Within PET-OMat-S (machine-learned potential), manganese(IV) oxide (P4$_2$nm) is found to have a volume of the conventional unit cell (6 atoms) of 58.59 Å³.
D022 VPd3 (I4/mmm) was studied in WC, where its volume of the conventional unit cell (Z = 2) equals 112.6 Å³.
cubic titanium(IV) carbide was studied in r2SCAN, where its volume of the conventional unit cell (8 atoms) equals 81.25 Å³ and its volume per atom equals 10.16 Å³.
Ce$_2$MgFe$_2$ (P4/mbm) was studied in r2SCAN, where its volume of the conventional unit cell (10 atoms) equals 221.5 Å³.
Si$_2$CGe (P3m1) was studied in PET-OMAD-S (machine-learned potential), where its volume of the conventional unit cell (4 atoms) equals 59.93 Å³.
Within Stillinger-Weber (force field), Cd3STeSe (#8) is found to have a volume of the conventional unit cell (24 atoms) of 687.5 Å³.
NiCuSb$_2$ (Pnnm) was studied in r2SCAN, where its volume of the conventional unit cell (8 atoms) equals 145.3 Å³.
Within r2SCAN, YFe$_4$Co (P-6m2) is found to have a volume of the conventional unit cell (Z = 1) of 88.08 Å³ and a volume per atom of 14.68 Å³.
In$_6$PAs$_3$Sb$_2$ (P3m1) was studied in PBEsol, where its volume of the conventional unit cell equals 357.3 Å³, its number of formula units Z equals 1 and its volume per atom equals 29.77 Å³.
Within LDA, Pt3SSe2Te3 (P3m1) is found to have a volume of the conventional unit cell of 192.7 Å³ and a number of formula units Z of 1.
Within PET-OMat-S (machine-learned potential), GdNi$_4$As$_2$ (P4$_2$/mnm) is found to have a volume of the conventional unit cell of 199.7 Å³ and a number of atoms in the cell of 14.
Pd4NiAgIn6 (I4/mmm) was studied in HSEsol, where its volume of the conventional unit cell equals 405.5 Å³ and its number of atoms in the cell equals 24.
krypton(II) fluoride (Fm-3m) was studied in r²SCAN+D3(BJ), where its volume of the conventional unit cell (12 atoms) equals 217.7 Å³.
MnCdV$_2$O$_7$ (C2) was studied in LDA (remark: not the ground state), where its volume of the conventional unit cell (22 atoms) equals 269.7 Å³.
Within PBE, EuBeO$_2$ (Cmce) is found to have a volume of the conventional unit cell of 371.2 Å³ and a number of formula units Z of 8.
Within LAK, MoNb$_6$N$_7$ (R-3m) is found to have a volume of the conventional unit cell (hexagonal axes) of 472.1 Å³ and a number of formula units Z of 3.